crystal; space group; theory; average plasma frequency ω_p [eV]
Al5Li6H5; No. 166; r2SCAN+rVV10, from the Fermi surface; 4.92